Simulation summary

Within HSE06, rhombohedral Ag<sub>3</sub>NSeO<sub>3</sub> in R3c is found to have a net magnetic moment μ of 0.0 μB/atom.

Within r²SCAN with HSE06 band edges, a magnesium self-interstitial (Mg<sub>i</sub>) in hexagonal MgNH in P6/m (reservoirs: phases into which the host would decompose) is found to have a ΔE<sub>f</sub>(q = +2) with the Fermi energy at the VBM of -2.27 eV, a ΔE<sub>f</sub>(q = +1) with the Fermi energy at the VBM of -0.24 eV, a ΔE<sub>f</sub>(q = 0) with the Fermi energy at the VBM of 2.20 eV and a ΔE<sub>f</sub>(q = -1) with the Fermi energy at the VBM of 5.95 eV.

Within r²SCAN, tetragonal CaLa<sub>2</sub>Sn in P4/mmm is found to have an imaginary part of the dielectric constant due to interband transitions at 0.5 eV of 55, an imaginary part of the dielectric constant due to interband transitions at 0.75 eV of 31, an imaginary part of the dielectric constant due to interband transitions at 1 eV of 29, an imaginary part of the dielectric constant due to interband transitions at 1.25 eV of 22, an imaginary part of the dielectric constant due to interband transitions at 1.5 eV of 21 and an imaginary part of the dielectric constant due to interband transitions at 2 eV of 15.

Within r²SCAN+rVV10 shifted to the HSE06 gap, CsNaOsCl6 in C2 is found to have a zero-frequency electronic refractive index of 1.76, a high-frequency dielectric constant of 3.10, an optical constant n at 589 nm of 1.85, a birefringence in the long-wavelength limit of 0.030, an optical birefringence at 589 nm of 0.086 and an optical absorption edge at 1 μm⁻¹ (direct transitions only) of 1.71 eV.